Simulation summary

Compound; Symmetry; Method; Remark; Magnetic moment [μB/formula unit]
monoclinic Ba2Cu3F10; C2/m; r2SCAN meta-GGA; -; 3.0
B2 NiMn; -; GGA-PBEsol; -; 4.31
triclinic Ba5W2N7; P-1; r2SCAN meta-GGA; -; 0.00
monoclinic Y2CoSi2; C2/m; r2SCAN meta-GGA; the magnetic order is undecided; 1.32
rhombohedral LiCuF2; R-3m; r2SCAN meta-GGA; -; 0.00
monoclinic C8H14O12Sr2; P21/c; r2SCAN+rVV10; -; 0.00
rhombohedral Pd3Pt2Fe3; R-3m; v2-sregTM; not the ground state; 10.88
rhombohedral Cs2La3SbTe4; R-3m; r2SCAN+rVV10; -; 0.00
Ba4Se3Br; I4/mmm; r2SCAN+rVV10; -; 0.00
tetragonal GdGeSn; I-4m2; LDA+U; another spin order may be lower; 7.16
tetragonal MgSiN2; P-4m2; r2SCAN meta-GGA; -; 0.00
Ni3Ag; Pmm2; AM05; another spin order may be lower; 1.45